Calculated properties

HgPbBi in P-6m2; r2SCAN with spin-orbit coupling; mean spin splitting at the Fermi level in r2SCAN 192 meV